Calculated properties

* Ba3 O4 Sr1 (space group Pm-3m), +1.5% shear strain between [110] and [001]: r2SCAN lowest optical phonon at the zone centre (negative if imaginary) -80.54 cm⁻¹, mean electronic relative permittivity 3.801, long-wavelength refractive index (mean over directions) 1.950
* Co1 Fe1 Si1 (space group Pnma): r2SCAN density 7.16 g/cm³, cohesive energy 4.95 eV/atom, states at Fermi level 0.635 per eV per atom
* Ni1 Zn3 Zr4 (space group P4/mmm): r2SCAN formation energy -0.31 eV per atom
* Ge3 S2 Sn3 Te4 (space group Cm): WC (remark: doubtful: it includes the strain energy of another functional's geometry) formation energy -0.21 eV per atom
* Cu1 Ga1 Ni1 Pt1 (space group Pmmm): PBEsol+SOC resistivity at 300 K (a) 10 μΩ cm, resistivity at 300 K (b) 18 μΩ cm, resistivity at 300 K (c) 13 μΩ cm
* In1 Mn1 Ni6 (space group P4/mmm): r2SCAN plasma frequency 5.28 eV, rms Fermi velocity 4.85 ×10⁵ m/s, resistivity times mean free path 10.1 ×10⁻¹⁶ Ω m², lowest plasma frequency 5.17 eV, highest plasma frequency 5.33 eV, resistivity times mean free path along best axis 9.71 ×10⁻¹⁶ Ω m²
* Ag5 Pd1 Sn2 (space group R3m): PBEsol density of states within about 0.2 eV of the Fermi level 0.301 states/eV per atom
* Ba3Ga2ZrO8 (space group P-3m1): r2SCAN electron mass (in the ab plane) 0.71 m_e, electron mass (along c) 1.1 m_e